* Ga2Ge2O7 [C2/c]: r²SCAN net moment 0.00 μB/formula unit
* ZrWCo₄Ga₂ intermetallic [I4₁/amd]: r²SCAN net moment 4.0 μB per formula unit
* Gd7FeSc8O16 [R-3m]: r²SCAN (remark: the magnetic order is undecided) net moment per formula unit 0.00 μB
* NaCeSe₂ (sodium cerium selenide) [R-3m]: PBEsol net magnetic moment per formula unit 1.0 μB
* Cu₅Zn₄Al intermetallic [R-3m]: r²SCAN net moment 0.00 μB/formula unit
* La2Fe2O3S2 [I4/mmm]: rev-vdW-DF2+SOC (remark: other calculations of this phase find no net moment) magnetic moment per formula unit 7.65 μB
* NiFeHfO₅ (nickel iron hafnium oxide) [P-1]: r2SCAN+U magnetic moment 3.50 μB per formula unit
* CsLiTiAs₂ (cesium lithium titanium arsenide) [I-4m2]: r2SCAN+rVV10 net magnetic moment 0.00 μB per formula unit
* Ca2RuNbO6 [I4/m]: revPBE (remark: another spin order may be lower) net moment 1.0 μB/formula unit
* RuNiCo₄ intermetallic [C2/m]: LDA (remark: another spin order may be lower) magnetic moment per formula unit 7.02 μB
* LuHf2B2N2 [R-3m]: optB86b-vdW net moment per formula unit 0.00 μB
* Cs3MnI5 [I4/mcm]: r2SCAN+rVV10 (remark: the magnetic order is undecided) magnetic moment 0.00 μB per formula unit
* GeReSeS₂ [P2₁/c]: vdW-DF-cx magnetic moment per formula unit 0.00 μB
* FeSeF₇ [R-3m]: r2SCAN+U+rVV10 magnetic moment 0.00 μB/formula unit
* CeSiO₄ [I4₁/amd]: r²SCAN magnetic moment per formula unit 0.00 μB
* SrCa₂Lu₆O₁₂ (strontium calcium lutetium oxide) [P-6]: r²SCAN net moment 0.00 μB/formula unit
* Fe₃Ge₄As₃ [Im-3m]: r²SCAN total spin moment 0.00 μB/formula unit
* YCuS2 [C2/m]: r2SCAN+rVV10 total magnetic moment per formula unit 0.00 μB
* Ca₂VWO₆ (calcium vanadium tungsten oxide) [P2₁/c]: r²SCAN net moment per formula unit 0.00 μB
* CrFePtPd intermetallic [Pmm2]: r²SCAN total spin moment per formula unit 0.00 μB
* Na6NiO4 [Cc]: r2SCAN+U net moment per formula unit 2.00 μB
* NaBeAs (sodium beryllium arsenide) [P4/nmm]: HSEsol net magnetic moment 0.00 μB/formula unit
* HfVZr₃S₁₀ (hafnium vanadium zirconium sulfide) [P3m1]: HSE06+D3(BJ) (remark: another spin order may be lower) net moment per formula unit 1.00 μB
* Cr₂PCl [P4mm]: PBE magnetic moment 0.00 μB/formula unit